According to r²SCAN, orthorhombic MoCeC₂ (space group Pnma) has a rigidity modulus of 112.6 GPa and a Young's modulus (Y) of 287 GPa.
At the r2SCAN+rVV10 level, hexagonal AgBaP (space group P6₃/mmc) shows a rigidity modulus of 37 GPa and a Young's modulus (Y) of 93 GPa.
At the r²SCAN level, orthorhombic Ga₄Ir₄Y₃ (space group Immm) shows a rigidity modulus of 34 GPa and a Young's modulus (Y) of 95 GPa.
At the r2SCAN+rVV10 level, tetragonal V₂Ba₃O₅I₂ (space group I4/mmm) shows a rigidity modulus of 30 GPa and a Young's modulus (Y) of 74 GPa.
At the r²SCAN level, GdBiSc2O6 (space group P21/m) shows a rigidity modulus of 82 GPa and a Young's modulus (Y) of 212 GPa.
According to r²SCAN, Eu2AlSiO6 (space group P4/mmm) has a rigidity modulus of 140 GPa and a Young's modulus (Y) of 347 GPa.
According to r²SCAN, tetragonal OsWTa (space group I4mm) has a rigidity modulus of 117.3 GPa and a Young's modulus (Y) of 312 GPa.
According to PBE, orthorhombic WV₃B₄ (space group Pmm2) has a rigidity modulus of 228 GPa and a Young's modulus (Y) of 542 GPa.
According to r²SCAN, hexagonal Rh₆MgP₄ (space group P-6m2) has a rigidity modulus of 57.8 GPa and a Young's modulus (Y) of 160 GPa.
At the r²SCAN level, EuIrGe2 (space group Cmcm) shows a rigidity modulus of 32 GPa and a Young's modulus (Y) of 86 GPa.
According to PBE, NaVF6 (space group Fm-3m) has a rigidity modulus of 8.7 GPa and a Young's modulus (Y) of 23 GPa.
According to r2SCAN+rVV10, tetragonal CdLaSbO (space group P4/nmm) has a rigidity modulus of 34 GPa and a Young's modulus (Y) of 88 GPa.
According to r²SCAN, tetragonal Hf₂GeSiSe₂ (space group P4/nmm) has a rigidity modulus of 76 GPa and a Young's modulus (Y) of 186 GPa.
At the r2SCAN+rVV10 level, orthorhombic RuPo₂ (space group Pnnm) shows a rigidity modulus of 58 GPa and a Young's modulus (Y) of 146 GPa.
At the r²SCAN level, GdRh2Si (space group Cmcm) shows a rigidity modulus of 54.1 GPa and a Young's modulus (Y) of 145 GPa.
According to r²SCAN, orthorhombic Sc₃BN (space group Cmcm) has a rigidity modulus of 85.7 GPa and a Young's modulus (Y) of 209 GPa.